DFT results

1. Bi3Te2Se (space group P-3m1, #164), temperature: 300: HSE06+D3 four-phonon scattering fraction for heat-carrying phonons at room temperature (BTE, HSE06) 10.9 %, phonon mean free path at which the normalized cumulative κ_L reaches 0.5 (BTE with HSE06, T = 300 K) 15.7 nm
2. Pb2ZnBeAs4 (space group I-4, #82), temperature: 300: HSE06 hybrid DFT four-phonon scattering fraction for heat-carrying phonons at room temperature (BTE, HSE06) 10.8 %, phonon mean free path at which the normalized cumulative κ_L reaches 0.5 (BTE with HSE06, T = 300 K) 223.1 nm
3. Bi2Sn3Te6 (space group R-3m): HSE06+D3 four-phonon scattering fraction for heat-carrying phonons at room temperature (BTE, HSE06) 10.8 %, phonon mean free path at which the normalized cumulative κ_L reaches 0.5 (BTE with HSE06, T = 300 K) 15.0 nm, HSE06 isotope effect P = κ_pure/κ_nat − 1 on the lattice thermal conductivity at room temperature 0.64 %
4. NiSO4 (space group Cmcm, #63), temperature: 300: HSE06 hybrid DFT four-phonon scattering fraction for heat-carrying phonons at room temperature (BTE, HSE06) 9.0 %, phonon mean free path at which the normalized cumulative κ_L reaches 0.5 (BTE with HSE06, T = 300 K) 20.3 nm